Computed values

Compound  Space group  Functional  Remark  Energy barrier for dissociating gaseous CH4 on the surface (r²SCAN) [eV]  Transition-state (TS) energy for CH4 splitting at the r2SCAN level [eV]
Fe5Ni6Ge(123)  Immm  r2SCAN  on (123), C next to Fe, H to Fe and Ni  0.839  0.84